Simulation summary

crystal, space group, system, method, result
PtLa (010), #63, terminated by La over Pt, DFT-r2SCAN, "La surface-atom displacement along the outward normal, referenced to the slab center -0.05 Å"
Co3Pd, P4/nmm, -, DFT-r2SCAN, E_f 0.03 eV per atom
AgC6F5, Cmcm, -, DFT-HSE06, high-frequency dielectric constant ε_∞ 2.89; index of refraction (n) 1.70; birefringence Δn 0.304; below-gap reflectance 0.067; electronic part of the polarisability (α_el) 13.9 Å³ per formula unit
Cu2TiH3, #129, -, DFT-r2SCAN, shear modulus 54 GPa; E 144 GPa